[r²SCAN+rVV10] VSbO4 [I41md]: unit cell volume = 262.1 Å³, number of atoms in the cell = 24
[r²SCAN] Y2RhSi2 [P4/mbm]: unit cell volume (Z = 2) = 191.2 Å³
[GGA-PBEsol] CuPdAg4 intermetallic [Pmmm]: unit cell volume = 92.49 Å³, number of atoms in the cell = 6, volume per atom = 15.41 Å³
[HSE] MnTe [P4/nmm]: volume of the unit cell = 134.4 Å³, number of formula units Z = 2
[GGA-PBEsol] Ti2Fe2RhPdAl2 [P-4m2]: cell volume = 104.4 Å³, number of formula units Z = 1, volume per atom = 13.06 Å³
[GGA-PBE] TaNi3 intermetallic [Pmmn]: unit-cell volume (8 atoms) = 98.95 Å³, volume per atom = 12.37 Å³
[PET-OMAD-S+D3(BJ) (machine-learned potential)] Ag2GaBSe4 [I-4]: unit cell volume (Z = 2) = 331.2 Å³, volume per atom = 20.70 Å³
[r²SCAN+D3(BJ)] ZrPtSe3Te [Cm]: unit-cell volume = 297.5 Å³, number of formula units Z = 2
[BEEF-vdW] scandium zirconium phosphide (ScZrP2) [P4/mmm]: cell volume = 74.24 Å³, number of formula units Z = 1
[PBE0] α-ThC2 [C2/c]: unit cell volume (Z = 4) = 185.6 Å³
[GGA-PBEsol] Pt [Fm-3m]: unit cell volume (4 atoms) = 60.06 Å³
[GGA-PBEsol] gallium aluminum nitride (Ga2Al3N5) [C2/m]: volume of the conventional unit cell = 174.8 Å³, number of atoms in the cell = 20